[DFT-r2SCAN] tetragonal Ba-Au-Ga-Sn compound BaAu₂GaSn in P4/nmm: mean Bader charge (Ba) = 1.31 e, mean Bader charge (Au) = -0.98 e, mean Bader charge (Ga) = 0.34 e, mean Bader charge (Sn) = 0.30 e
[r2SCAN+rVV10] rhombohedral Y₈BiAs₃Te₄ in R3̄m: nearest neighbours (Y–As) = 2.88 Å, nearest neighbours (Y–Bi) = 3.02 Å, nearest neighbours (Y–Te) = 3.04 Å
[r2SCAN+U+rVV10] monoclinic rubidium silver iron chloride RbAgFeCl₅ in C2/c: energy above hull = 36 meV/atom, density = 3.12 g/cm³
[DFT-r2SCAN] AuCu3-type HoGa₃: mean Bader basin volume (Ho) = 15.9 Å³, mean Bader basin volume (Ga) = 19.7 Å³
[DFT-r2SCAN] K3DySi2O7 in P63/mcm (remark: 4f levels left out): energy above hull = 0.0 meV/atom, density = 3.70 g/cm³
[r2SCAN+U] tetragonal SmCrO₄ (samarium chromate(V)) in I4₁22: formation energy = -2.78 eV per atom
[r2SCAN with spin–orbit coupling] HgCdOSe in Pca21 (remark: The undoped crystal's own electrons and holes change the coefficient by 10 μV/K or more up to 10²⁰ per cm³ at 300 K, up to 10²¹ at 600 K and up to 10²¹ at 900 K, and the second set's often at heavier doping and lower temperature too. Those values, of which some even have their sign reversed, hang on the overlap, and on giving electrons and holes the same relaxation time. r2SCAN can close a real gap. HSE06 gives these bands a gap of 0.16 eV): undoped Seebeck coefficient with scattering by density of states (300 K) = -37 μV/K, undoped Seebeck coefficient with scattering by density of states (600 K) = -31 μV/K, undoped Seebeck coefficient with scattering by density of states (900 K) = -29 μV/K
[DFT-HSE06] RuSi2 in Cmce, (110) surface, ending in Si over Si and Si, from the bulk band edges: surface electron affinity = 3.65 eV
[OFR2] tetragonal Pd-Au-Zn compound Pd₂AuZn₃ in P4/mmm, at 10 GPa: volume = 13.5 Å³ per atom
[DFT-r2SCAN] rhombohedral Sc-Pd-Ag-Au compound Sc₄Pd₂AgAu in R3̄m: unscreened plasma energy of free electrons = 5.58 eV, least unscreened plasma energy over polarisations = 5.42 eV, lowest plasmon = 11.66 eV, plasmonic quality −ε1/ε2 at 633 nm = 0.84, sunlight absorbed by an opaque piece = 39 %, daylight through a 10 nm film = 63 %
[DFT-r2SCAN] lanthanum hafnate pyrochlore, helium in an interstitial position (Heᵢ): change of the cell's net moment with one He atom added = 0.00 μB
[DFT-r2SCAN] Ru2ZrIn in P4/mmm: field gradient Vzz (Ru) = -5.87 ×10²¹ V/m², field gradient's asymmetry (Ru) = 0.05, quadrupole coupling size (Ru) = 65.3 MHz, highest NQR line (Ru) = 19.6 MHz, field gradient Vzz (Zr) = -0.38 ×10²¹ V/m², field gradient's asymmetry (Zr) = 0.00
[r2SCAN+U] monoclinic V(BF₄)F in C2/c: magnetic moment = 0.00 μB per atom
[DFT-r2SCAN] ilmenite-type ZnTiO3 in R-3: static permittivity that screens a point charge = 24.2
[r2SCAN+rVV10] monoclinic sodium cerium tin iodide Na₂CeSnI₈ in P2/m: magnetic moment = 0.07 μB per atom
[DFT-r2SCAN] NbNi9Al2 in P4/mmm: nearest neighbours (Ni–Al) = 2.47 Å, nearest neighbours (Ni–Ni) = 2.49 Å, nearest neighbours (Nb–Ni) = 2.53 Å
[DFT-HSE06] hexagonal Hf₄AsGaN₂ in P6̄m2: computed band gap = 0.00 eV
[DFT-r2SCAN] TiFeSi in Pnma: plasma frequency = 1.65 eV, rms Fermi velocity = 2.46 ×10⁵ m/s, resistivity times mean free path = 48.1 ×10⁻¹⁶ Ω m², lowest plasma frequency = 1.56 eV, highest plasma frequency = 1.74 eV, resistivity times mean free path along best axis = 43.8 ×10⁻¹⁶ Ω m²
[DFT-r2SCAN] rhombohedral gallium chromium titanium selenide GaCr₃TiSe₈ in R3m: distance to the next valence band of its spin = 0.00 eV
[r2SCAN+rVV10] Rb4MnPu3S8 in R-3m: site moments (Mn) = -4.46 μB, site moments (Pu) = 4.49 μB
[r2SCAN+rVV10 with HSE06 band edges] monoclinic mercury cadmium selenide HgCd₂Se₃ in Cc, missing cadmium atom (v_Cd), site 4a at 0.0 0.25 0.5, in the growth that favours it most (remark: further charges may be stable): formation energy with Fermi level in mid gap = 1.71 eV
[DFT-PBEsol] orthorhombic ordered GeS₀.₂₅Se₀.₅Te₀.₂₅ in Cmmm: formation energy = -0.20 eV per atom
[DFT-r2SCAN] CaMgSi2P4 in I-4: electron density of states mass = 0.78 m_e, effective density of conduction states at 300 K = 1.7e+19 per cm³, distance to the next conduction band = 0.16 eV, hole mass = 0.61 m_e, hole density of states mass = 0.68 m_e, effective density of valence states at 300 K = 1.4e+19 per cm³
[DFT-r2SCAN] monoclinic Fe-Co compound Fe₃Co₄ in C2/m, (111̄) facet: surface energy = 2.83 J/m²